formula	symmetry	functional	result
ScPtGa<sub>4</sub>	Cmcm, #63	DFT-r2SCAN	DOS at the Fermi level (SOC included) 0.27 per eV per atom
MgHfRh₄Zn₂	P4/mmm	DFT-r2SCAN	DOS at the Fermi level (SOC included) 0.35 per eV per atom; cohesive energy per atom with spin-orbit coupling (SOC) 4.68 eV per atom
Ca<sub>2</sub>Au<sub>5</sub>Ge<sub>3</sub>	Ibam, #72	DFT-r2SCAN	DOS at the Fermi level (SOC included) 0.35 per eV per atom
CsTl<sub>2</sub>ZrBr<sub>8</sub>	P2/m, #10	r2SCAN+rVV10	DOS at the Fermi level (SOC included) 0.05 per eV per atom
ZrCoIrGa	F-43m, #216	DFT-r2SCAN	DOS at the Fermi level (SOC included) 0.29 per eV per atom
Ag2HgGeSe4	I-42m	r2SCAN+rVV10	DOS at the Fermi level (SOC included) 0.00 per eV per atom
BaLaAu<sub>4</sub>	I-4m2, #119	DFT-r2SCAN	DOS at the Fermi level (SOC included) 0.55 per eV per atom
Zr2WAl3	R-3m	DFT-r2SCAN	DOS at the Fermi level (SOC included) 0.69 per eV per atom; cohesive energy per atom with spin-orbit coupling (SOC) 5.35 eV per atom
Th<sub>2</sub>Mn<sub>2</sub>Si<sub>2</sub>C	C2/m, #12	DFT-r2SCAN	DOS at the Fermi level (SOC included) 0.59 per eV per atom
Sc<sub>2</sub>MgAu	P4/mmm, #123	DFT-r2SCAN	DOS at the Fermi level (SOC included) 0.29 per eV per atom
La4PdSn	P21/m	DFT-r2SCAN	DOS at the Fermi level (SOC included) 1.04 per eV per atom
Sr<sub>3</sub>Au<sub>3</sub>Sn<sub>8</sub>	C2/m, #12	DFT-r2SCAN	DOS at the Fermi level (SOC included) 0.33 per eV per atom
NbPt<sub>4</sub>	Imma, #74	DFT-r2SCAN	DOS at the Fermi level (SOC included) 0.39 per eV per atom; cohesive energy per atom with spin-orbit coupling (SOC) 5.91 eV per atom
Pd<sub>3</sub>Au<sub>4</sub>Bi	I4/mmm, #139	DFT-r2SCAN	DOS at the Fermi level (SOC included) 0.37 per eV per atom
YNiPb	Pnma	DFT-r2SCAN	DOS at the Fermi level (SOC included) 0.50 per eV per atom
BaAuIn<sub>2</sub>Sn	Imm2, #44	DFT-r2SCAN	DOS at the Fermi level (SOC included) 0.40 per eV per atom